Computed values

Within HSE06 hybrid DFT, MnFeCo3Ni3 (space group Cccm, #66) ((001) in-plane biaxial strain of +1%) is found to have an average DOS within approximately ±0.4 eV of the Fermi level of 0.258 states/eV per atom, a spin polarization near the Fermi level of -16.94 % and a largest single-site spin moment (m_max) of 3.846 Bohr magnetons.